Computed values

At the HSE06+D3 level, GeSi4 (Pnma) shows a calculated least direct gap of 1.17 eV, a calculated band gap with spin-orbit coupling of 0.95 eV, a density of 3.07 g/cm³ and an energy above competing phases of 7 meV/atom. Experiment gives Si0.8Ge0.2 (alloy, amorphous) an optical gap of 1.62 eV (film, hydrogenated (a-Si1-xGex:H), glow discharge).
At the HSE06 hybrid DFT level, monoclinic Ag2PbRuBr8 (P2/m) shows a calculated least direct gap of 0.47 eV.
At the HSE06 hybrid DFT level, monoclinic diphosphorus triselenide (P21/c) shows a calculated least direct gap of 2.64 eV and a calculated band gap with spin-orbit coupling of 2.47 eV.
According to HSE06 hybrid DFT, CsBaInF6 (Imma) has a calculated least direct gap of 6.66 eV and a calculated band gap with spin-orbit coupling of 6.65 eV.